Q: What does DFT-HSE06 give for Fr2CrI6 (Fm-3m)?
A: The calculated electronic band gap is 0.00 eV.

Task: estimate the DFT-r2SCAN result for YPuS3 (Pnma).
Answer: shortest Y–S bond length 2.76 Å and shortest Pu–S bond length 2.77 Å

Q: What does SevenNet-0 (machine-learned potential) give for PtAgCuAl (P4_2/mmc) (remark: without LO-TO splitting)?
A: The highest-frequency Γ mode without LO–TO splitting is 296 cm^-1.

Q: What does r²SCAN+rVV10 give for Ca4Bi3 (I-43d)?
A: The absolute value of eQV_zz/h at the bismuth nucleus is 119 MHz and the highest Bi NQR frequency is 19.9 MHz.

Q: What does DFT-PBEsol give for SrLaZnNbO6 (P1) (in the unit cell of BaLaZnNbO6)?
A: The lowest optical phonon frequency at Γ (imaginary shown as negative) is 51.02 cm^-1.

Task: estimate the r²SCAN+rVV10 result for C6H4N2S3 (Cc).
Answer: energy above hull (E_hull) 288 meV/atom, atomization energy per atom 4.83 eV per atom and mass density 1.76 g/cm^3

Q: What does DFT-r2SCAN give for the Sm2(CN2)3 (100) surface (C2/m) (terminated by N over C)?
A: The out-of-plane displacement of outer nitrogen atoms (positive away from the slab centre) is -0.11 Å.

Task: estimate the DFT-r2SCAN result for WFeGe (F-43m).
Answer: electron density-of-states effective mass 0.44 m0, effective density of states at the conduction band edge at 300 K 7.2e+18 per cm³, energy separation between the two lowest conduction bands 1.08 eV, effective mass (holes) 0.96 m0, m*_DOS,h 4.1 m0 and effective valence band density of states (300 K) 2.1e+20 per cm³